Computed values

Rh4AuZn5 (P4/mmm) by DFT (r2SCAN) -> Rh 4d PDOS at EF (states/eV/Rh atom) 0.56, Au 5d PDOS at EF (states/eV/Au atom) 0.046, Zn 3d PDOS at EF (states/eV/Zn atom) 0.015
BaSr6Ca5 (C2/m, #12) by DFT (r2SCAN) -> mean atomic volume 51.8 A^3/atom
Ca8Rh2Ag (Cm, #8) by DFT (r2SCAN) -> Ca 3d PDOS at EF (states/eV/Ca atom) 0.42, Rh 4d PDOS at EF (states/eV/Rh atom) 0.20, Ag 4d PDOS at EF (states/eV/Ag atom) 0.024
TlInS2 (R-3m) by a search for surface states (r2SCAN) -> theoretical extent of unoccupied surface states into the band gap 0.00 eV, theoretical intrusion of filled surface bands into the bulk gap 0.00 eV, theoretical total extent of surface states into the band gap 0.00 eV
CsAsH (C2/m), (010) surface, 11.3 Å film by DFT (LDA) -> valence band maximum below the vacuum level 2.20 eV
Na3Sc2TiSe6 (P-3m1) by DFT (r2SCAN) -> density 4.20 g/cc, energy above the convex hull of competing phases 6 meV per atom, E_coh per atom 4.28 eV/atom, electronic density of states at the Fermi level N(EF) 0.11 per eV per atom
Ti10RhSb5 (I422, #97) by DFT (r2SCAN) -> average Bader volume of Ti 12.6 Å³, average Bader volume of Rh 23.3 Å³, average Bader volume of Sb 27.9 Å³
orthorhombic In4Te3 (010)/cubic ZnS (110) heterointerface by r2SCAN+rVV10 with HSE06 band edges -> valence band offset of In4Te3 with respect to ZnS 1.81 eV, conduction band offset of In4Te3 with respect to ZnS -1.13 eV